Q: What does a dielectric-dependent hybrid + SOC give for the junction between Ba$_{0.5}$Pb$_{0.5}$ZrO$_3$ and BaZrO$_3$ grown on Ba$_{0.5}$Pb$_{0.5}$ZrO$_3$(001) (remark: this method failed a lab check: barrier for electrons)?
A: The CBO (BaZrO$_3$ relative to Ba$_{0.5}$Pb$_{0.5}$ZrO$_3$) is 0.143 eV.

Task: estimate the a dielectric-dependent hybrid + SOC result for the junction between β-AlGaO$_3$ and β-In$_{0.25}$Ga$_{1.75}$O$_3$ grown on β-Ga$_2$O$_3$(010).
Answer: CBO (β-In$_{0.25}$Ga$_{1.75}$O$_3$ relative to β-AlGaO$_3$) -1.287 eV, theoretical E$_g$(β-AlGaO$_3$) 6.116 eV and theoretical E$_g$(β-In$_{0.25}$Ga$_{1.75}$O$_3$) 4.846 eV

Task: estimate the HSE06 + SOC result for the junction between Zn$_{0.875}$Cd$_{0.125}$Se$_{0.1875}$Te$_{0.8125}$ and InAs grown on InAs(110) (remark: this method failed a lab check: barrier for electrons).
Answer: CBO (InAs relative to Zn$_{0.875}$Cd$_{0.125}$Se$_{0.1875}$Te$_{0.8125}$) -1.193 eV

Task: estimate the HSE06 + SOC result for the junction between GaAs$_{0.3125}$Sb$_{0.6875}$ and In$_{0.25}$Al$_{0.75}$Sb grown on GaSb(001).
Answer: CBO (In$_{0.25}$Al$_{0.75}$Sb relative to GaAs$_{0.3125}$Sb$_{0.6875}$) 0.780 eV, VBO (GaAs$_{0.3125}$Sb$_{0.6875}$ relative to In$_{0.25}$Al$_{0.75}$Sb) 0.182 eV, theoretical E$_g$(GaAs$_{0.3125}$Sb$_{0.6875}$) 0.300 eV and theoretical E$_g$(In$_{0.25}$Al$_{0.75}$Sb) 1.262 eV

Task: estimate the HSE06 + SOC result for the junction between Si$_{0.59375}$Ge$_{0.40625}$ and Ge grown on Ge(110).
Answer: CBO (Ge relative to Si$_{0.59375}$Ge$_{0.40625}$) 0.205 eV, VBO (Si$_{0.59375}$Ge$_{0.40625}$ relative to Ge) -0.359 eV, theoretical E$_g$(Si$_{0.59375}$Ge$_{0.40625}$) 0.870 eV and theoretical E$_g$(Ge) 0.716 eV

In experiments on the interface of GaAs with ZnSe, the conduction band offset is 0.05 eV (in size, crystalline ZnSe on GaAs(100), photoemission).
Q: What does HSE06 + SOC give for the junction between ZnSe and GaAs grown on Ge(110) (remark: this method failed a lab check: barrier for electrons)?
A: The CBO (GaAs relative to ZnSe) is -0.057 eV.

Q: What does HSE06 + SOC give for the junction between Al$_{0.75}$Ga$_{0.25}$As and AlAs$_{0.9375}$P$_{0.0625}$ grown on GaAs(001)?
A: The CBO (AlAs$_{0.9375}$P$_{0.0625}$ relative to Al$_{0.75}$Ga$_{0.25}$As) is -0.157 eV, the VBO (Al$_{0.75}$Ga$_{0.25}$As relative to AlAs$_{0.9375}$P$_{0.0625}$) is 0.183 eV, the theoretical E$_g$(Al$_{0.75}$Ga$_{0.25}$As) is 1.961 eV and the theoretical E$_g$(AlAs$_{0.9375}$P$_{0.0625}$) is 1.987 eV.

Q: What does HSE06 + SOC give for GaAs0.875P0.125/Al0.9375Ga0.0625As on Al0.9375Ga0.0625As(001)?
A: The CBO (Al$_{0.9375}$Ga$_{0.0625}$As relative to GaAs$_{0.875}$P$_{0.125}$) is 0.091 eV, the VBO (GaAs$_{0.875}$P$_{0.125}$ relative to Al$_{0.9375}$Ga$_{0.0625}$As) is 0.533 eV, the theoretical E$_g$(GaAs$_{0.875}$P$_{0.125}$) is 1.365 eV and the theoretical E$_g$(Al$_{0.9375}$Ga$_{0.0625}$As) is 1.990 eV.

Task: estimate the HSE06 + SOC result for In0.125Al0.875P/In0.625Ga0.375P on GaAs(001).
Answer: CBO (In$_{0.625}$Ga$_{0.375}$P relative to In$_{0.125}$Al$_{0.875}$P) 0.188 eV, VBO (In$_{0.125}$Al$_{0.875}$P relative to In$_{0.625}$Ga$_{0.375}$P) -0.392 eV, theoretical E$_g$(In$_{0.125}$Al$_{0.875}$P) 1.95 eV and theoretical E$_g$(In$_{0.625}$Ga$_{0.375}$P) 1.75 eV

Task: estimate the HSE06 + SOC result for the junction between Si$_{0.65625}$Ge$_{0.3125}$Sn$_{0.03125}$ and Si$_{0.9375}$Sn$_{0.0625}$ grown on Si$_{0.75}$Ge$_{0.25}$(001).
Answer: CBO (Si$_{0.9375}$Sn$_{0.0625}$ relative to Si$_{0.65625}$Ge$_{0.3125}$Sn$_{0.03125}$) -0.109 eV, VBO (Si$_{0.65625}$Ge$_{0.3125}$Sn$_{0.03125}$ relative to Si$_{0.9375}$Sn$_{0.0625}$) 0.190 eV, theoretical E$_g$(Si$_{0.65625}$Ge$_{0.3125}$Sn$_{0.03125}$) 0.887 eV and theoretical E$_g$(Si$_{0.9375}$Sn$_{0.0625}$) 0.967 eV

Q: What does HSE06 + SOC give for the junction between In$_{0.1875}$Ga$_{0.8125}$As and AlAs grown on GaAs(001)?
A: The CBO (AlAs relative to In$_{0.1875}$Ga$_{0.8125}$As) is 0.275 eV, the VBO (In$_{0.1875}$Ga$_{0.8125}$As relative to AlAs) is 0.662 eV, the theoretical E$_g$(In$_{0.1875}$Ga$_{0.8125}$As) is 1.035 eV and the theoretical E$_g$(AlAs) is 1.971 eV.

Q: What does HSE06 + SOC give for the junction between AlAs$_{0.75}$P$_{0.25}$ and In$_{0.1875}$Al$_{0.8125}$P grown on AlAs$_{0.75}$P$_{0.25}$(001)?
A: The CBO (In$_{0.1875}$Al$_{0.8125}$P relative to AlAs$_{0.75}$P$_{0.25}$) is -0.136 eV, the VBO (AlAs$_{0.75}$P$_{0.25}$ relative to In$_{0.1875}$Al$_{0.8125}$P) is 0.244 eV, the theoretical E$_g$(AlAs$_{0.75}$P$_{0.25}$) is 1.999 eV and the theoretical E$_g$(In$_{0.1875}$Al$_{0.8125}$P) is 2.107 eV.

Task: estimate the HSE06 + SOC result for the junction between ZnS$_{0.75}$Te$_{0.25}$ and Ge grown on Ge(110) (remark: this method failed a lab check: barrier for electrons).
Answer: CBO (Ge relative to ZnS$_{0.75}$Te$_{0.25}$) -0.031 eV

Task: estimate the a dielectric-dependent hybrid + SOC result for the junction between β-Al$_{1.5}$Ga$_{0.5}$O$_3$ and β-Al$_{1.25}$In$_{0.25}$Ga$_{0.5}$O$_3$ grown on β-Al$_{1.5}$Ga$_{0.5}$O$_3$(001).
Answer: CBO (β-Al$_{1.25}$In$_{0.25}$Ga$_{0.5}$O$_3$ relative to β-Al$_{1.5}$Ga$_{0.5}$O$_3$) -0.761 eV, theoretical E$_g$(β-Al$_{1.5}$Ga$_{0.5}$O$_3$) 7.04 eV and theoretical E$_g$(β-Al$_{1.25}$In$_{0.25}$Ga$_{0.5}$O$_3$) 6.09 eV

Q: What does HSE06 + SOC give for the junction between GaN and In$_{0.125}$Al$_{0.875}$N grown on AlN(0001)?
A: The CBO (In$_{0.125}$Al$_{0.875}$N relative to GaN) is 0.595 eV, the theoretical E$_g$(GaN) is 3.32 eV and the theoretical E$_g$(In$_{0.125}$Al$_{0.875}$N) is 4.46 eV.

Q: What does HSE06 + SOC give for the junction between In$_{0.4375}$Al$_{0.5625}$As$_{0.875}$P$_{0.125}$ and MgS$_{0.5625}$Se$_{0.125}$Te$_{0.3125}$ grown on InP(110) (remark: this method failed a lab check: barrier for electrons)?
A: The CBO (MgS$_{0.5625}$Se$_{0.125}$Te$_{0.3125}$ relative to In$_{0.4375}$Al$_{0.5625}$As$_{0.875}$P$_{0.125}$) is 0.376 eV.

Task: estimate the a dielectric-dependent hybrid + SOC result for the junction between Sr$_{0.5}$Pb$_{0.5}$SnO$_3$ and SrZr$_{0.5}$Ti$_{0.5}$O$_3$ grown on SrZr$_{0.5}$Ti$_{0.5}$O$_3$(001) (remark: this method failed a lab check: barrier for electrons).
Answer: CBO (SrZr$_{0.5}$Ti$_{0.5}$O$_3$ relative to Sr$_{0.5}$Pb$_{0.5}$SnO$_3$) 0.564 eV

Q: What does HSE06 + SOC give for the junction between In$_{0.1875}$Al$_{0.8125}$As and In$_{0.5625}$Ga$_{0.4375}$As grown on InP(001)?
A: The CBO (In$_{0.5625}$Ga$_{0.4375}$As relative to In$_{0.1875}$Al$_{0.8125}$As) is -0.782 eV, the VBO (In$_{0.1875}$Al$_{0.8125}$As relative to In$_{0.5625}$Ga$_{0.4375}$As) is -0.370 eV, the theoretical E$_g$(In$_{0.1875}$Al$_{0.8125}$As) is 1.753 eV and the theoretical E$_g$(In$_{0.5625}$Ga$_{0.4375}$As) is 0.601 eV.

Q: What does HSE06 + SOC give for the junction between In$_{0.125}$Al$_{0.375}$Ga$_{0.5}$N and In$_{0.1875}$Al$_{0.8125}$N grown on ZnO(0001)?
A: The CBO (In$_{0.1875}$Al$_{0.8125}$N relative to In$_{0.125}$Al$_{0.375}$Ga$_{0.5}$N) is 0.309 eV, the theoretical E$_g$(In$_{0.125}$Al$_{0.375}$Ga$_{0.5}$N) is 3.211 eV and the theoretical E$_g$(In$_{0.1875}$Al$_{0.8125}$N) is 3.665 eV.

Q: What does HSE06 + SOC give for MgS0.0625Se0.9375/In0.5625Ga0.4375As on In0.5625Ga0.4375As(110) (remark: this method failed a lab check: barrier for electrons)?
A: The CBO (In$_{0.5625}$Ga$_{0.4375}$As relative to MgS$_{0.0625}$Se$_{0.9375}$) is -1.044 eV.

Task: estimate the HSE06 + SOC result for the junction between In$_{0.4375}$Ga$_{0.5625}$As and In$_{0.5625}$Al$_{0.4375}$As$_{0.875}$Sb$_{0.125}$ grown on InP(110).
Answer: CBO (In$_{0.5625}$Al$_{0.4375}$As$_{0.875}$Sb$_{0.125}$ relative to In$_{0.4375}$Ga$_{0.5625}$As) 0.454 eV, VBO (In$_{0.4375}$Ga$_{0.5625}$As relative to In$_{0.5625}$Al$_{0.4375}$As$_{0.875}$Sb$_{0.125}$) -0.006 eV, theoretical E$_g$(In$_{0.4375}$Ga$_{0.5625}$As) 0.601 eV and theoretical E$_g$(In$_{0.5625}$Al$_{0.4375}$As$_{0.875}$Sb$_{0.125}$) 1.049 eV

Q: What does HSE06 + SOC give for Zn0.375Mg0.625S0.1875Te0.8125/ZnTe on ZnTe(001)?
A: The CBO (ZnTe relative to Zn$_{0.375}$Mg$_{0.625}$S$_{0.1875}$Te$_{0.8125}$) is 0.217 eV, the VBO (Zn$_{0.375}$Mg$_{0.625}$S$_{0.1875}$Te$_{0.8125}$ relative to ZnTe) is -0.543 eV, the theoretical E$_g$(Zn$_{0.375}$Mg$_{0.625}$S$_{0.1875}$Te$_{0.8125}$) is 2.315 eV and the theoretical E$_g$(ZnTe) is 1.989 eV.

Task: estimate the HSE06 + SOC result for the junction between In$_{0.9375}$Ga$_{0.0625}$As and Al$_{0.625}$Ga$_{0.375}$As$_{0.1875}$Sb$_{0.8125}$ grown on GaSb(110).
Answer: CBO (Al$_{0.625}$Ga$_{0.375}$As$_{0.1875}$Sb$_{0.8125}$ relative to In$_{0.9375}$Ga$_{0.0625}$As) 1.318 eV, VBO (In$_{0.9375}$Ga$_{0.0625}$As relative to Al$_{0.625}$Ga$_{0.375}$As$_{0.1875}$Sb$_{0.8125}$) -0.265 eV, theoretical E$_g$(In$_{0.9375}$Ga$_{0.0625}$As) 0.214 eV and theoretical E$_g$(Al$_{0.625}$Ga$_{0.375}$As$_{0.1875}$Sb$_{0.8125}$) 1.267 eV

Q: What does HSE06 + SOC give for the junction between In$_{0.5}$Al$_{0.0625}$Ga$_{0.4375}$As and GaAs$_{0.3125}$Sb$_{0.6875}$ grown on InP(001)?
A: The CBO (GaAs$_{0.3125}$Sb$_{0.6875}$ relative to In$_{0.5}$Al$_{0.0625}$Ga$_{0.4375}$As) is 0.504 eV, the VBO (In$_{0.5}$Al$_{0.0625}$Ga$_{0.4375}$As relative to GaAs$_{0.3125}$Sb$_{0.6875}$) is -0.595 eV, the theoretical E$_g$(In$_{0.5}$Al$_{0.0625}$Ga$_{0.4375}$As) is 0.742 eV and the theoretical E$_g$(GaAs$_{0.3125}$Sb$_{0.6875}$) is 0.652 eV.

Q: What does HSE06 + SOC give for the junction between ZnSe and MgS grown on MgS(110)?
A: The CBO (MgS relative to ZnSe) is 0.594 eV, the VBO (ZnSe relative to MgS) is 1.621 eV, the theoretical E$_g$(ZnSe) is 2.323 eV and the theoretical E$_g$(MgS) is 4.539 eV.

Task: estimate the HSE06 + SOC result for the junction between Si$_{0.375}$Ge$_{0.625}$ and Si$_{0.4375}$Ge$_{0.5625}$ grown on Si(001).
Answer: CBO (Si$_{0.4375}$Ge$_{0.5625}$ relative to Si$_{0.375}$Ge$_{0.625}$) -0.0283 eV, VBO (Si$_{0.375}$Ge$_{0.625}$ relative to Si$_{0.4375}$Ge$_{0.5625}$) 0.0691 eV, theoretical E$_g$(Si$_{0.375}$Ge$_{0.625}$) 0.693 eV and theoretical E$_g$(Si$_{0.4375}$Ge$_{0.5625}$) 0.733 eV

Q: What does HSE06 + SOC give for the junction between Al$_{0.0625}$Ga$_{0.9375}$As$_{0.875}$P$_{0.125}$ and GaAs grown on GaAs(001)?
A: The CBO (GaAs relative to Al$_{0.0625}$Ga$_{0.9375}$As$_{0.875}$P$_{0.125}$) is -0.082 eV, the VBO (Al$_{0.0625}$Ga$_{0.9375}$As$_{0.875}$P$_{0.125}$ relative to GaAs) is -0.071 eV, the theoretical E$_g$(Al$_{0.0625}$Ga$_{0.9375}$As$_{0.875}$P$_{0.125}$) is 1.456 eV and the theoretical E$_g$(GaAs) is 1.304 eV.

Q: What does HSE06 + SOC give for Hg0.5625Zn0.4375S/ZnS0.0625Se0.9375 on ZnSe(001)?
A: The CBO (ZnS$_{0.0625}$Se$_{0.9375}$ relative to Hg$_{0.5625}$Zn$_{0.4375}$S) is 1.148 eV, the VBO (Hg$_{0.5625}$Zn$_{0.4375}$S relative to ZnS$_{0.0625}$Se$_{0.9375}$) is -0.204 eV, the theoretical E$_g$(Hg$_{0.5625}$Zn$_{0.4375}$S) is 1.400 eV and the theoretical E$_g$(ZnS$_{0.0625}$Se$_{0.9375}$) is 2.345 eV.

Task: estimate the a dielectric-dependent hybrid + SOC result for the junction between La$_{0.5}$Bi$_{0.5}$ScO$_3$ and BaTi$_{0.75}$Ge$_{0.25}$O$_3$ grown on La$_{0.5}$Bi$_{0.5}$ScO$_3$(001) (remark: this method failed a lab check: barrier for electrons).
Answer: CBO (BaTi$_{0.75}$Ge$_{0.25}$O$_3$ relative to La$_{0.5}$Bi$_{0.5}$ScO$_3$) -1.341 eV

Q: What does HSE06 + SOC give for GaAs/In0.25Al0.125Ga0.625As0.875Sb0.125 on GaAs(001)?
A: The CBO (In$_{0.25}$Al$_{0.125}$Ga$_{0.625}$As$_{0.875}$Sb$_{0.125}$ relative to GaAs) is -0.111 eV, the VBO (GaAs relative to In$_{0.25}$Al$_{0.125}$Ga$_{0.625}$As$_{0.875}$Sb$_{0.125}$) is -0.241 eV, the theoretical E$_g$(GaAs) is 1.30 eV and the theoretical E$_g$(In$_{0.25}$Al$_{0.125}$Ga$_{0.625}$As$_{0.875}$Sb$_{0.125}$) is 0.952 eV.

Q: What does HSE06 + SOC give for the junction between Zn$_{0.1875}$Cd$_{0.8125}$Se and Zn$_{0.375}$Cd$_{0.25}$Mg$_{0.375}$Se grown on InP(001)?
A: The CBO (Zn$_{0.375}$Cd$_{0.25}$Mg$_{0.375}$Se relative to Zn$_{0.1875}$Cd$_{0.8125}$Se) is 0.587 eV, the VBO (Zn$_{0.1875}$Cd$_{0.8125}$Se relative to Zn$_{0.375}$Cd$_{0.25}$Mg$_{0.375}$Se) is 0.332 eV, the theoretical E$_g$(Zn$_{0.1875}$Cd$_{0.8125}$Se) is 1.46 eV and the theoretical E$_g$(Zn$_{0.375}$Cd$_{0.25}$Mg$_{0.375}$Se) is 2.38 eV.

Task: estimate the HSE06 + SOC result for the junction between GaN and In$_{0.125}$Al$_{0.875}$N grown on ZnO(0001).
Answer: CBO (In$_{0.125}$Al$_{0.875}$N relative to GaN) 0.700 eV, theoretical E$_g$(GaN) 3.04 eV and theoretical E$_g$(In$_{0.125}$Al$_{0.875}$N) 4.15 eV